First-principles data

DyAgO2 (R-3m) | r2SCAN, harmonic | upper-to-lower edge frequency ratio of the lowest phonon band gap (r2SCAN, 1 if no gap): 1.27 | r2SCAN ZPE: 50.0 meV atom⁻¹ | lattice vibrational entropy (r2SCAN, T = 298 K): 115.6 J/(mol K)
ZrNbZn (I4mm) | PBEsol+DMFT | linear specific heat coefficient γ: 7.011 mJ/(mol K²)
ScZr4In5 (P4/mmm) | r²SCAN | E_above_hull: 0.0 meV atom⁻¹ | cohesive energy: 4.34 eV atom⁻¹ | density of states at the Fermi level: 0.58 per eV per atom | band value of the electronic specific heat coefficient: 13.6 mJ/(mol K²) | calculated density: 7.42 g cm⁻³
co-substituted Cu9Ga4 (Pt on 7/36 Cu sites, Al on 3/16 Ga sites) | r²SCAN | (V_compound − V_elements)/V_elements: -7.86 % | formation energy: -0.281 eV/atom | energy relative to the lowest-energy decomposition products: 0.029 eV/atom
Ti2W4Al3C3 (C2/c) | r²SCAN | E_above_hull: 90 meV atom⁻¹ | cohesive energy: 6.59 eV atom⁻¹ | density of states at the Fermi level: 0.41 per eV per atom | band value of the electronic specific heat coefficient: 11.5 mJ/(mol K²) | calculated density: 9.91 g cm⁻³ | spin-orbit-corrected formation energy per atom: -0.339 eV atom⁻¹
Fe5Co (P-62m) | PBEsol+DMFT | linear specific heat coefficient γ: 27.390 mJ/(mol K²)
KGdPdO3 (C2/m) | r²SCAN | vib. entropy (50 K): 13.2 J/(mol K) | vib. entropy (100 K): 46.8 J/(mol K) | vib. entropy (200 K): 108.6 J/(mol K) | vib. entropy (298 K): 156.0 J/(mol K) | vib. entropy (600 K): 250.8 J/(mol K) | vib. entropy (1000 K): 325.2 J/(mol K)
Be3Zn3P4 (Pm) | r2SCAN, harmonic, at constant volume | harmonic heat capacity at 298 K by r2SCAN: 211 J/(mol K)